Simulation summary

formula & space group & system & functional & remark & result \\
\hline
orthorhombic WRh & No. 51 & - & vdW-DF3-opt1 & doubtful: differences from other cells or methods may come from unequal k-meshes, smearings or other settings & lowest Γ-point phonon frequency excluding acoustic modes (imaginary reported as negative) 86.73 1/cm \\
Zr5Ru3 & P4/mmm & on the lattice of Ti5Ru3 & MACE-MPA-0 (machine-learned potential) & - & lowest Γ-point phonon frequency excluding acoustic modes (imaginary reported as negative) 74.62 1/cm \\
Al4NP2As & Pm & on the lattice of Ga4NP2As & DFT-r2SCAN & - & lowest Γ-point phonon frequency excluding acoustic modes (imaginary reported as negative) 97.36 1/cm \\
D022 NbAl$_{3}$ & No. 139 & - & MACE-MPA-0 (machine-learned potential) & - & lowest Γ-point phonon frequency excluding acoustic modes (imaginary reported as negative) 188.5 1/cm \\
tetragonal NiCu$_{2}$ & No. 139 & - & PET-OMAD-S (machine-learned potential) & - & lowest Γ-point phonon frequency excluding acoustic modes (imaginary reported as negative) 156.9 1/cm \\
trigonal AuSnAs & No. 156 & - & PET-OMAD-S (machine-learned potential) & - & lowest Γ-point phonon frequency excluding acoustic modes (imaginary reported as negative) 95.07 1/cm \\
MgZnO2 & P-3m1 & +1% uniaxial strain along [0001] & DFT-PBEsol & - & lowest Γ-point phonon frequency excluding acoustic modes (imaginary reported as negative) 80.95 1/cm; κ$_{l}$,avg (300 K) 6.012 W/mK; basal-plane (⊥ c) lattice thermal conductivity at T = 300 K 7.227 W/mK; c-axis lattice thermal conductivity at 300 K 3.583 W/mK; average lattice thermal conductivity of the isotopically pure crystal at 300 K 6.128 W/mK \\
B2 PdAl & - & +1.2% biaxial strain parallel to (001) & HISS & doubtful: the k-mesh, or the interpolation on it, may be too coarse & lowest Γ-point phonon frequency excluding acoustic modes (imaginary reported as negative) 225.1 1/cm \\
rhombohedral B$_{2}$PSb & No. 160 & - & DFT-PBEsol & - & lowest Γ-point phonon frequency excluding acoustic modes (imaginary reported as negative) 82.00 1/cm \\
tetragonal NaHS & No. 87 & - & DFT-r2SCAN & - & lowest Γ-point phonon frequency excluding acoustic modes (imaginary reported as negative) 38.74 1/cm; mean clamped-ion dielectric constant 3.248; static refractive index n(0) averaged over directions 1.802; optical anisotropy Δn (n$_{e}$ − n$_{o}$) -0.086 \\
orthorhombic Al$_{4}$As$_{3}$Bi & No. 38 & - & DFT-PBEsol & - & lowest Γ-point phonon frequency excluding acoustic modes (imaginary reported as negative) 35.62 1/cm \\
trigonal Sn$_{2}$SiGe$_{3}$ & No. 156 & - & PET-OMat-S (machine-learned potential) & - & lowest Γ-point phonon frequency excluding acoustic modes (imaginary reported as negative) 39.07 1/cm \\
monoclinic InGa$_{6}$As$_{4}$Sb$_{3}$ & No. 8 & - & DFT-r2SCAN & - & lowest Γ-point phonon frequency excluding acoustic modes (imaginary reported as negative) 40.60 1/cm \\
NaGaH4 & Cmcm & - & GAM & - & lowest Γ-point phonon frequency excluding acoustic modes (imaginary reported as negative) 48.79 1/cm; mean clamped-ion dielectric constant 2.742; static refractive index n(0) averaged over directions 1.656 \\
AlF6RbSn & P1, No. 1 & - & DFT-r2SCAN & doubtful: this method may have relaxed the cell to another structure than the given one & lowest Γ-point phonon frequency excluding acoustic modes (imaginary reported as negative) 26.51 1/cm; mean clamped-ion dielectric constant 2.372 \\
α-SnO & No. 129 & ε_[110] = -2%, uniaxial & HSE06+D3(BJ) & - & lowest Γ-point phonon frequency excluding acoustic modes (imaginary reported as negative) 120.5 1/cm \\